Calculated properties

PtMo2Ti3 (space group P4/mmm) by PET-OMat-S (machine-learned potential) => volume of the conventional unit cell (6 atoms) 94.69 Å³, volume per atom 15.78 Å³
Sn2Hg2Ag4Se7S (space group Pm) by SevenNet-0 (machine-learned potential) => cell volume (16 atoms) 459.6 Å³